## amorphous Si53Y24Zr23 oxynitride with 30% N
r²SCAN results
remark: a learned potential made the glass
εs: 13.138

## In16Ge6As24Te54 glass
r²SCAN results
remark: a learned potential made the glass
εs: 21.777

## Ge22As32Te16Se30 glass
r²SCAN results
remark: a learned potential made the glass
εs: 12.643

## Al0.5Si0.24Zr0.14Hf0.12O1.524N0.151 glass
r²SCAN results
remark: a learned potential made the glass
εs: 9.507

## Ge28Si40Te13Se19 glass
r²SCAN results
remark: a learned potential made the glass
εs: 14.581

## amorphous Hf38Si32Y30 oxynitride with 24% N
r²SCAN results
remark: a learned potential made the glass
εs: 15.099

## amorphous Si71B23P6 oxide
r²SCAN results
remark: a learned potential made the glass
εs: 3.789

## Si42C58 glass (at.%, mass density 2.582 g cm⁻³)
r²SCAN results
remark: a learned potential made the glass
εs: 12.142

## amorphous Ti27La26Nb19Te28 oxide
r²SCAN results
remark: a learned potential made the glass
εs: 23.307

## 70.1SnO2·13.6Ga2O3·8.4Al2O3·7.8In2O3 glass
r²SCAN results
remark: a learned potential made the glass
εs: 15.236

## Si52C11N27H10 glass (at.%, mass density 2.604 g cm⁻³)
r²SCAN results
remark: a learned potential made the glass
εs: 12.5

## Hf0.7Lu0.3O0.74N0.74 glass
r²SCAN results
remark: a learned potential made the glass
εs: 23.9

## Hf0.74Y0.26O1.454N0.277 glass
r²SCAN results
remark: a learned potential made the glass
εs: 20.663

## 59.8ZnO·8.7In2O3·16.3SnO2·15.2SiO2 glass
r²SCAN results
remark: a learned potential made the glass
εs: 12.621

## Sn5Ge19Se76 glass
r²SCAN results
remark: a learned potential made the glass
εs: 8.622

## Ge28As23Te30Se19 glass
r²SCAN results
remark: a learned potential made the glass
εs: 18.920

## amorphous Al47Si28B25 oxynitride with 19% N
r²SCAN results
remark: a learned potential made the glass
εs: 6.30

## amorphous Ge27As18Se55
r²SCAN results
remark: a learned potential made the glass
εs: 10.367

## 29.3Al2O3·38.7GeO2·28SiO2·4B2O3 glass
r²SCAN results
remark: a learned potential made the glass
εs: 6.325

## Si28C27H45 glass (at.%, mass density 2.255 g cm⁻³)
r²SCAN results
remark: a learned potential made the glass
εs: 7.10